r2SCAN meta-GGA run on post-perovskite MgGeO3 in Cmcm finished: Frohlich mass (hole) = 2.1 m_0, Fröhlich effective mass for electrons = 0.32 m_0